DFT results

formula  theory  remark  formation energy E_f [eV/atom]
glassy 55Al2O3-31SiO2-14TiO2 (mol%)  r²SCAN  a learned potential made the glass  -3.079
glassy Ga13Ge37Se41.5S8.5  r²SCAN+D3  a learned potential made the glass  -0.252